Simulation summary

HfZnBa2Te5 (Cmc21) by r2SCAN+rVV10 shifted to the HSE06 gap => refractive index at 589 nm for light polarized along a 3.56, n (E ∥ b, λ = 589 nm) 3.59, c-axis refractive index at 589 nm 3.26